First-principles data

At the DFT (PBEsol) level, RuNiMgGa (space group F-43m) shows a K0 of 161 GPa.